Calculated properties

Nb5B6 in Cmmm, Nb 3d core level, reference: niobium, in space group 229
functional: r²SCAN
binding energy from the Fermi level: 203.36 eV
binding energy shift: 1.06 eV
initial state part of the shift: 0.90 eV
screening part of the shift: 0.16 eV

amorphous Ge13Ga7Te80
functional: r²SCAN+rVV10
remark: a learned potential made the glass
harmonic heat capacity (100 K): 0.174 J/(g K)
harmonic heat capacity (150 K): 0.193 J/(g K)
harmonic heat capacity (200 K): 0.202 J/(g K)
harmonic heat capacity (250 K): 0.206 J/(g K)
harmonic heat capacity (300 K): 0.208 J/(g K)
harmonic heat capacity (400 K): 0.211 J/(g K)

BiCa2F2 in I4/mmm
functional: r²SCAN
interband ε2 (3 eV): 0.57
interband ε2 (5 eV): 7.5

pyrite-type RuO2
functional: PBEsol
density of states within about 0.4 eV of the Fermi level: 0.532 states/eV per atom
shear modulus (Hill average): 162.4 GPa
Young's modulus (Hill average): 415.6 GPa
elastic constant C11: 505.6 GPa
elastic constant C12: 219.1 GPa
elastic constant C44: 176.5 GPa
measured: C44 = 144 GPa (cubic Pa-3, Brillouin scattering)

CuPt-ordered GaAs0.5P0.5
functional: r²SCAN
energy of formation: -0.47 eV/atom

Pd5RhHf2 in Pbam
functional: r²SCAN
electrons per atom (filled shells, Hf 5d): 2.8
band centre from the Fermi level (filled shells, Hf 5d): -3.06 eV
electrons per atom (filled shells, Rh 4d): 8.4
band centre from the Fermi level (filled shells, Rh 4d): -2.24 eV
electrons per atom (filled shells, Pd 4d): 9.2
band centre from the Fermi level (filled shells, Pd 4d): -3.12 eV

MgCu8In3 in P3m1
functional: r²SCAN
unscreened plasma energy of free electrons: 4.82 eV
least unscreened plasma energy over polarisations: 3.54 eV
lowest plasmon: 12.16 eV
plasmonic quality −ε1/ε2 at 633 nm: 0.66
sunlight absorbed by an opaque piece: 28 %
daylight through a 10 nm film: 17 %

Sr3Fe3Nb0.8Sb0.2Si2O14 in P321, chemically disordered alloy
functional: r²SCAN+U
mixing energy: -0.1 meV/atom
interaction parameter: -0.014 eV per shared site
net spin moment: 0.22 μB/atom
density: 4.35 g/cm³
volume above Vegard's law: 0.0 %

Cu2Sb in R3m, no spin
functional: r²SCAN+rVV10
density: 7.82 g/cm³
cohesive energy: 3.64 eV/atom
states at Fermi level: 0.281 per eV per atom
measured: Cu2Sb (cuprostibite, P4/nmm): density = 8.42 g/cm³ (calculated from cell, natural mineral, X-ray)

MoCoAs2 in P63/mmc
functional: MACE-MPA-0 (machine-learned potential)
lowest optical phonon at the zone centre (negative if imaginary): 97.63 cm⁻¹

In5Au2Sr in C2/m
functional: r²SCAN
remark: without LO-TO splitting
top optical phonon: 164 cm-1

B3 BeTe, V_Te center
functional: r²SCAN with HSE06 band edges
remark: further charges may be stable
unpaired electrons (charge +2): 0.00
unpaired electrons (charge +1): 1
unpaired electrons (charge 0): 0.00
unpaired electrons (charge -2): 0.00

CdSnMg2Se4 in C2/m, -1.5% biaxial strain in the (010) plane
functional: HSE06
computed smallest direct gap: 2.144 eV
energy relative to the unstrained cell: 3.907 meV/atom
mean in-plane stress, positive in tension: -1.802 GPa

bcc Nb (110)/pyrite-type CuS2 (100)
functional: r²SCAN+rVV10
work of separation: 4.23 J/m²
shortest distance across: 2.35 Å
contact potential: -0.586 eV

V2Ta2TiB6 in Cmmm
functional: r²SCAN
states at the Fermi level per eV per atom of its element (Ti 3d): 0.28
states at the Fermi level per eV per atom of its element (Ta 5d): 0.22
states at the Fermi level per eV per atom of its element (V 3d): 0.60
states at the Fermi level per eV per atom of its element (B 2p): 0.037

hexagonal Si3N4 (10-10) on a monoclinic HfSe3 (101) substrate
functional: r²SCAN+rVV10 with HSE06 band edges
valence offset (film less substrate): -1.30 eV
conduction offset (film less substrate): 3.66 eV

PtCaTeO6 in P312
functional: r²SCAN
rms displacement at 298 K (O, c): 0.089 Å
rms displacement at 298 K (O, perpendicular to c): 0.078 Å

ZnAgCu2 in Pmmn
functional: r²SCAN
resistivity times mean free path along worst axis: 9.84 ×10⁻¹⁶ Ω m²

Cu2BS3 in Cmc21
functional: r²SCAN
bulk modulus: 104 GPa

Na2PdS2 in Cmc21, neutral S vacancy, site 4a at 0 0.22 0.49, S-rich
functional: r²SCAN
unrelaxed formation energy: 2.75 eV
change of net moment: 0.0 μB

Mo2PbMgO8 in I-4
functional: HSE06
energy of formation: -1.98 eV/atom

AuRbBr4 in P21/c
functional: r²SCAN+rVV10
isochoric specific heat at 298 K: 0.241 J/(g K)

Cu2LaSrSb2 in P-3m1
functional: r²SCAN+rVV10
volume: 25.1 Å³/atom

VHfSb in I4/mmm
functional: vdW-DF-cx
density of states within about 0.2 eV of the Fermi level: 0.569 states/eV per atom

Bi2CuTi4 in I4/mcm, (101) surface, 8.7 Å film
functional: r²SCAN
work function: 3.81 eV

ScInSe2 in P63/mmc
functional: r²SCAN
remark: without LO-TO splitting
top optical phonon: 294 cm-1

Hg2CdS3 in Imm2
functional: r²SCAN
lowest optical phonon at the zone centre (negative if imaginary): 22.96 cm⁻¹

fluorite-type Al2Pt
functional: optPBE-vdW
density of states within about 0.4 eV of the Fermi level: 0.391 states/eV per atom

CaBa2 in R-3m
functional: r²SCAN
shear modulus: 3.6 GPa
Young's modulus: 9.5 GPa
Poisson ratio: 0.34
density: 2.96 g/cm³
hydrostatic bulk modulus: 9.7 GPa
universal anisotropy index: 4.9

V2O5 in C2/m, holes
functional: r²SCAN+SOC
highest power factor over relaxation time (300 K): 25 ×10¹⁰ W/(m K² s)
highest power factor over relaxation time (600 K): 43 ×10¹⁰ W/(m K² s)
highest power factor over relaxation time (900 K): 53 ×10¹⁰ W/(m K² s)

SnTi3N in Cmcm
functional: r²SCAN
elastic constant (C11): 248 GPa
elastic constant (C12): 95.0 GPa
elastic constant (C13): 118 GPa
elastic constant (C22): 178 GPa
elastic constant (C23): 124 GPa
elastic constant (C33): 256 GPa

YCu2B2C in I4/mmm
functional: r²SCAN
permittivity at 633 nm (ε1): 0.65
permittivity at 633 nm (ε2): 11